{"formula": "ZrAg₂In", "sg": "P4mm", "xc": "r2SCAN meta-GGA", "resistivity times mean free path, ρλ (in the basal plane) [10⁻¹⁶ Ω m²]": 12.67, "resistivity times mean free path, ρλ (along c) [10⁻¹⁶ Ω m²]": 12.20}
{"formula": "MgGa", "sg": "R-3m", "xc": "LDA (VWN)", "resistivity times mean free path, ρλ (in the basal plane) [10⁻¹⁶ Ω m²]": 7.385, "resistivity times mean free path, ρλ (along c) [10⁻¹⁶ Ω m²]": 8.270}
{"formula": "BaZnAgGe₂", "sg": "I-4m2", "xc": "DFT (PBEsol)", "resistivity times mean free path, ρλ (in the basal plane) [10⁻¹⁶ Ω m²]": 18.22, "resistivity times mean free path, ρλ (along c) [10⁻¹⁶ Ω m²]": 18.61, "Poisson's ratio (Hill average)": 0.258, "longitudinal speed of sound in a polycrystal [km/s]": 4.021, "transverse speed of sound in a polycrystal [km/s]": 2.297, "elastic Debye temperature [K]": 273.1}